Task: estimate the r2SCAN meta-GGA result for Ni2Pt9Zn (space group P4/mmm, #123).
Answer: energy above hull 13 meV/atom, cohesive energy 5.34 eV/atom, states at Fermi level 1.06 per eV per atom, unenhanced Sommerfeld coefficient 29.9 mJ/(mol K²), density 18.59 g/cm³ and formation energy with spin-orbit coupling -0.168 eV/atom

Q: What does PBEsol+DMFT give for NiBi4 (space group P4/nbm, #125) (remark: doubtful: the k-mesh, or the interpolation on it, may be too coarse)?
A: The electronic heat capacity coefficient γ is 9.040 mJ/(mol K²).

Task: estimate the PBEsol+DMFT result for Zr3VN4 (space group Pmm2, #25) (cell parameters taken from Zr3TiN4).
Answer: electronic heat capacity coefficient γ 14.424 mJ/(mol K²)

Q: What does PBEsol+DMFT give for Ti8CoZn3 (space group P4/mmm, #123) (+3% shear deformation between [110] and [001])?
A: The electronic heat capacity coefficient γ is 31.80 mJ/(mol K²).

Task: estimate the r2SCAN meta-GGA result for Mo2Al13 (space group P-1).
Answer: energy above hull 118 meV/atom, cohesive energy 3.96 eV/atom, states at Fermi level 0.24 per eV per atom, unenhanced Sommerfeld coefficient 8.4 mJ/(mol K²) and density 3.77 g/cm³

Q: What does r2SCAN meta-GGA give for La2Pd2Pt5Sb (space group P4/mbm)?
A: The energy above hull is 64 meV/atom, the cohesive energy is 5.56 eV/atom, the states at Fermi level is 0.27 per eV per atom, the unenhanced Sommerfeld coefficient is 6.4 mJ/(mol K²), the density is 13.74 g/cm³ and the formation energy with spin-orbit coupling is -0.818 eV/atom.

Q: What does r²SCAN+rVV10 give for C12H12N2O6 (space group P-1, #2)?
A: The vibrational entropy (50 K) is 45 J/(mol K), the vibrational entropy (100 K) is 118 J/(mol K), the vibrational entropy (200 K) is 240 J/(mol K), the vibrational entropy (298 K) is 342 J/(mol K), the vibrational entropy (600 K) is 618 J/(mol K) and the vibrational entropy (1000 K) is 906 J/(mol K).

Task: estimate the PBEsol+DMFT result for PdNi3 (space group C2/m, #12).
Answer: electronic heat capacity coefficient γ 97.24 mJ/(mol K²)

Task: estimate the r2SCAN meta-GGA result for Ca2Cu4AuGe3 (space group P-4m2).
Answer: energy above hull 78 meV/atom, cohesive energy 3.85 eV/atom, states at Fermi level 0.36 per eV per atom, unenhanced Sommerfeld coefficient 8.4 mJ/(mol K²), density 7.07 g/cm³ and formation energy with spin-orbit coupling -0.367 eV/atom

Q: What does r²SCAN+U give for MnSnF6 (space group R-3, #148)?
A: The vibrational entropy (50 K) is 20.0 J/(mol K), the vibrational entropy (100 K) is 64.0 J/(mol K), the vibrational entropy (200 K) is 145.6 J/(mol K), the vibrational entropy (298 K) is 208.0 J/(mol K), the vibrational entropy (600 K) is 334.4 J/(mol K) and the vibrational entropy (1000 K) is 433.6 J/(mol K).

Q: What does r2SCAN meta-GGA give for Sc5Hf3N8 (space group R-3m, #166)?
A: The isochoric heat capacity (50 K) is 29 J/(mol K), the isochoric heat capacity (100 K) is 101 J/(mol K), the isochoric heat capacity (200 K) is 232 J/(mol K), the isochoric heat capacity (298 K) is 304 J/(mol K), the isochoric heat capacity (600 K) is 371 J/(mol K) and the isochoric heat capacity (1000 K) is 389 J/(mol K).

Task: estimate the r²SCAN+U+rVV10 result for Ag2CoF5 (space group Pbam, #55).
Answer: energy above hull 21 meV/atom, states at Fermi level 0.58 per eV per atom, unenhanced Sommerfeld coefficient 10.88 mJ/(mol K²) and density 6.37 g/cm³

Q: What does r2SCAN meta-GGA give for Sc2NbRh5B2 (space group P4/mbm, #127)?
A: The energy above hull is 39 meV/atom, the cohesive energy is 6.22 eV/atom, the states at Fermi level is 0.35 per eV per atom, the unenhanced Sommerfeld coefficient is 8.2 mJ/(mol K²) and the density is 8.70 g/cm³.

Task: estimate the r2SCAN meta-GGA result for Ga7AlP8 (space group F-43m).
Answer: isochoric heat capacity (50 K) 69 J/(mol K), isochoric heat capacity (100 K) 168 J/(mol K), isochoric heat capacity (200 K) 294 J/(mol K), isochoric heat capacity (298 K) 344 J/(mol K), isochoric heat capacity (600 K) 384 J/(mol K) and isochoric heat capacity (1000 K) 394 J/(mol K)

Q: What does PBEsol+DMFT give for TiAl3 (space group Fmmm, #69)?
A: The electronic heat capacity coefficient γ is 4.460 mJ/(mol K²).

Task: estimate the PBEsol+DMFT at 600 K with a fixed double counting result for Ba2NiZn (space group R3m, #160).
Answer: magnetic ions' share of the states at the poorer edge of the gap by DMFT, taken as 0 if there is no gap or a wide band sets it 0.00 % and electronic heat capacity coefficient by DMFT 5.2 mJ/(mol K²)